First-principles data

[rev-vdW-DF2] CuPt-type In₀.₅Al₀.₅P, ε = +2.25% along [112̄0], all other strain components zero: strain energy per atom = 4.544 meV/atom, axial stress under uniaxial loading (tensile positive) = 2.712 GPa
[DFT (r2SCAN)] vacancy-ordered double perovskite Cs₂SnCl₆ in Fm3̄m, +0.5% (001) biaxial strain: strain energy per atom = -0.022 meV/atom, mean in-plane stress σ_∥ (positive = tensile) = 0.095 GPa
[DFT-PBEsol] hexagonal ZnTe in P6₃mc, uniaxial strain ε = +2.4% along [0001]: strain energy per atom = 4.013 meV/atom, axial stress under uniaxial loading (tensile positive) = 2.090 GPa
[DFT-PBEsol] ScAl2N3 in P3m1, +3% uniaxial strain along [0001], other dimensions held: strain energy per atom = 11.53 meV/atom, axial stress under uniaxial loading (tensile positive) = 10.56 GPa